SrCa<sub>2</sub>Ga<sub>2</sub> (C2/m)
functional: r2SCAN
E<sub>hull</sub>: 68 meV per atom
cohesive energy: 2.71 eV/atom
electronic DOS g(E<sub>F</sub>): 0.56 per eV per atom
unenhanced Sommerfeld coefficient γ: 6.60 mJ/(mol K²)
density: 3.18 g/cm3

La<sub>2</sub>Rh<sub>3</sub>Bi<sub>2</sub> (I2<sub>1</sub>3)
functional: r2SCAN
E<sub>hull</sub>: 0.0 meV per atom
cohesive energy: 4.89 eV/atom
electronic DOS g(E<sub>F</sub>): 0.43 per eV per atom
unenhanced Sommerfeld coefficient γ: 7.14 mJ/(mol K²)
density: 9.65 g/cm3
formation energy E<sub>f</sub> calculated with spin–orbit coupling (SOC): -0.754 eV/atom

Zr<sub>2</sub>VNiGe<sub>2</sub> (P-4m2)
functional: PBEsol+DMFT
Sommerfeld coefficient γ: 28.356 mJ/(mol K²)

Ca<sub>2</sub>IrRh<sub>3</sub> (R-3m)
functional: PBEsol+DMFT
Sommerfeld coefficient γ: 17.544 mJ/(mol K²)

Ni<sub>5</sub>In (P6/mmm)
functional: PBEsol+DMFT at 600 K with a fixed double counting
magnetic-ion share of the DMFT DOS at the gap edge where that share is smaller (0 if gapless or if a wide band sets the gap): 0.00 %
electronic heat capacity coefficient by DMFT: 49.8 mJ/(mol K²)

Hf<sub>4</sub>AuIn (P4/mmm)
functional: r2SCAN
E<sub>hull</sub>: 9 meV per atom
cohesive energy: 5.54 eV/atom
electronic DOS g(E<sub>F</sub>): 0.55 per eV per atom
unenhanced Sommerfeld coefficient γ: 7.74 mJ/(mol K²)
density: 13.38 g/cm3
formation energy E<sub>f</sub> calculated with spin–orbit coupling (SOC): -0.341 eV/atom

ordered MgTe<sub>0.8</sub>Se<sub>0.2</sub> (P3m1)
functional: r²SCAN+rVV10
heat capacity at 50 K and constant volume: 18.0 J/(mol K)
heat capacity at 100 K and constant volume: 31.4 J/(mol K)
heat capacity at 200 K and constant volume: 43.2 J/(mol K)
heat capacity at 298 K and constant volume: 46.6 J/(mol K)
heat capacity at 600 K and constant volume: 49.0 J/(mol K)
heat capacity at 1000 K and constant volume: 49.6 J/(mol K)

La<sub>2</sub>HfPt<sub>4</sub>Ge<sub>3</sub> (P-4m2)
functional: r2SCAN
E<sub>hull</sub>: 99 meV per atom
cohesive energy: 5.90 eV/atom
electronic DOS g(E<sub>F</sub>): 0.65 per eV per atom
unenhanced Sommerfeld coefficient γ: 15.2 mJ/(mol K²)
density: 11.97 g/cm3
formation energy E<sub>f</sub> calculated with spin–orbit coupling (SOC): -1.034 eV/atom

TaNb<sub>6</sub>WC<sub>4</sub> (P3m1), (0001) biaxial strain, ε = -1%
functional: PBEsol+DMFT
Sommerfeld coefficient γ: 7.34 mJ/(mol K²)

La<sub>2</sub>Al<sub>7</sub> (P-3m1)
functional: r²SCAN, harmonic, at constant volume
harmonic vibrational heat capacity at 298 K calculated with r2SCAN: 206.1 J/(mol K)

ZrRhCuSi<sub>2</sub>(100) surface (I-4m2), 3.7-Å-thick slab
functional: PBEsol+DMFT
Sommerfeld coefficient γ: 9.265 mJ/(mol K²)

CaMo<sub>2</sub>B<sub>6</sub> (Immm)
functional: r2SCAN
E<sub>hull</sub>: 77 meV per atom
cohesive energy: 6.03 eV/atom
electronic DOS g(E<sub>F</sub>): 0.33 per eV per atom
unenhanced Sommerfeld coefficient γ: 7.02 mJ/(mol K²)
density: 5.27 g/cm3